AuTe₂I (Pmma) | HSE06 with spin–orbit coupling | undoped carriers of each sign (300 K): 5.6e+19 per cm³ | undoped carriers of each sign (600 K): 8.4e+19 per cm³ | undoped carriers of each sign (900 K): 1.3e+20 per cm³
C₁₈H₁₂CoN₂S₂ (P2₁/c) | r²SCAN+rVV10 | gap slope with pressure: -77.2 meV/GPa | calculated gap slope with log volume: 1.27 eV | calculated least direct gap slope with log volume: 1.17 eV | log moment slope with log volume: 0.06 | hydrostatic bulk modulus: 16.4 GPa
Au₅In₂ (C2/c), (001) surface, t_film = 3.8 Å | HISS (remark: doubtful: it includes the strain energy of another functional's geometry) | surface energy: 0.80 J/m²
In2PSb (Amm2), (110) surface, 3.6 Å film | DFT (LDA) | density of states within about 0.2 eV of the Fermi level: 0.350 states/eV per atom
Pnma CaSc2O4(001) on Fm-3m LaP(100) | r²SCAN+rVV10 | work of separation: 0.944 J/m² | shortest distance across: 2.56 Å | interface dipole: -0.119 eV
Li₂PbCeSe₄ (P2/m) | DFT (r2SCAN) | hole mass (at 18° from the normal to the ab plane): 0.49 m_e | hole mass (along b): 0.87 m_e | hole mass (at 18° from a): 4.4 m_e
HfZr₃S₆Se₂ (P2/m), Ta_{Zr} (site 3 of 3), 1 of 6 replaced | HSE06+D3(BJ) (remark: doubtful) | calculated widest gap near the Fermi level: 0.650 eV | net spin moment of the cell: 0.500 μB | largest spin moment on one atom: 0.178 μB
NaZnP (P4/nmm) | DFT (r2SCAN) | energy of formation: -0.53 eV per atom
diamond (C), Al_{C}-Be_{C} | hybrid DFT (HSE06) (remark: shallow levels aren't counted) | highest stable charge: 1 e | lowest stable charge: -1 e
Au2InAlTe4 (I-4) | r²SCAN+rVV10 | energy of formation: -0.27 eV per atom
NiCu₂In₄ (R-3m), at the lattice parameters of NiAu₂In₄ | DFT (r2SCAN) | density of states within about 0.2 eV of the Fermi level: 0.447 states/eV per atom
Cs₂PaNp₃O₁₂ (P-1) | r²SCAN+U | energy above hull: 7 meV/atom | density: 6.61 g/cm³
Mg₆ZnGa₅ (Cmmm) | DFT (r2SCAN) | resistivity times mean free path along worst axis: 9.08 ×10⁻¹⁶ Ω m²
ZnTe (F-43m), +6.75% shear strain between [001] and [110] | DFT (r2SCAN) | lowest optical phonon at the zone centre (negative if imaginary): 168.4 cm⁻¹ | mean electronic relative permittivity: 7.911 | long-wavelength refractive index (mean over directions): 2.813 [observed: unstrained ZnTe (F-43m): electronic permittivity 7.28 (300 K), refractive index 2.76 (at 1240 nm, 298 K)]
Ti₃Pd₆Sn (P-1) | DFT (r2SCAN) | volume: 15.7 Å³ per atom
Sr2MnTiO5 (Ima2) | r²SCAN+U and HSE06 (remark: signs depend on the cell's orientation) | piezoelectric strain coefficient (d15): -6.5 pC/N | piezoelectric strain coefficient (d24): 12.6 pC/N | piezoelectric strain coefficient (d31): -20.6 pC/N | piezoelectric strain coefficient (d32): 13.2 pC/N | piezoelectric strain coefficient (d33): 15.3 pC/N
GdZnPO (R-3m) | DFT (r2SCAN) | net moment: 0.00 μB per atom
BiScS₃ (P2₁/m) | r²SCAN+rVV10 with HSE06 band edges (remark: only lower bounds) | p type limit above valence band: 0.37 eV | n type limit below conduction band: 0.18 eV
B1 CaO | hybrid DFT (HSE06) | TO phonon at Γ: 277 cm⁻¹ [observed: zone-centre TO phonon 8.8 THz, or 294 cm⁻¹ (rock salt, 293 K, inelastic neutron scattering)]
ZnInAlO₄ (Cmcm) | DFT (r2SCAN) | strongest Raman line: 549 cm-1 | strongest Raman line percent of area: 25 | strongest Raman line efficiency: 6.2 ×10⁻⁹ per cm per sr | total Raman efficiency: 25 ×10⁻⁹ per cm per sr | mean electronic permittivity: 3.68
HfO₂(110) [Pca2₁]/ZnSe(110) [F-43m] stack | r²SCAN+rVV10 | work of separation: 0.797 J/m² | shortest distance across: 1.92 Å | interface dipole: -0.837 eV
AcMo(PO₄)₂ (P-3) | r²SCAN+U | site moments (Mo): 1.78 μB
Ca4AlSn3 (Pmm2) | DFT (r2SCAN) | interband ε2 (0.5 eV): 5.9 | interband ε2 (0.75 eV): 6.1 | interband ε2 (1 eV): 6.8 | interband ε2 (1.25 eV): 12 | interband ε2 (1.5 eV): 15 | interband ε2 (2 eV): 13
LaPt₂Al₅ (Immm) | DFT (r2SCAN) (remark: the crystal is unstable) | energy given off on taking up solid Mg: 0.32 eV per Mg atom
BaTh₂S₅ (P2₁/c) | r²SCAN+rVV10 shifted to the HSE06 gap | refractive index at 589 nm (at 14° from a): 2.73 | refractive index at 589 nm (along b): 2.74 | refractive index at 589 nm (at 14° from c): 2.76
Ba₃(BO₃)As (P6₃/mmc), v_{As} | hybrid DFT (HSE06) (remark: further charges may be stable) | transition level above valence band (+2/+1): 0.80 eV | transition level below conduction band (+2/+1): 1.50 eV | transition level above valence band (+1/0): 2.23 eV | transition level below conduction band (+1/0): 0.06 eV
Ge2OF5 (C2/m) | hybrid DFT (HSE06) | electronic permittivity: 2.72 | refractive index: 1.65 | birefringence: 0.050 | reflectance below the gap: 0.060 | electronic polarisability: 7.92 Å³ per formula unit
Rb₃MgH₅ (I4/mcm) | DFT (r2SCAN) | elastic constant (C11): 24.5 GPa | elastic constant (C12): 6.2 GPa | elastic constant (C13): 9.6 GPa | elastic constant (C33): 28.2 GPa | elastic constant (C44): 12.3 GPa | elastic constant (C66): 9.9 GPa
Ba8PN3I4 (R-3m) | r²SCAN+rVV10 | electrons per atom (filled shells, I 5p): 5.7 | band centre from the valence band top (filled shells, I 5p): -3.47 eV
Ba₃(BO₃)P (P6₃/mmc), v_{B} | r²SCAN with HSE06 band edges (remark: further charges may be stable) | unpaired electrons (charge -1): 0.00 | unpaired electrons (charge -2): 1 | unpaired electrons (charge -3): 0.00
GaGeTe(0001) [R-3m]/Bi₂Se₃(0001) [R-3m] stack | r²SCAN+rVV10 | work of separation: 0.277 J/m² | shortest distance across: 3.83 Å
CoFe₃In₃SnO₁₂ (R3) | r²SCAN+U | shear modulus: 76 GPa | Young's modulus: 202 GPa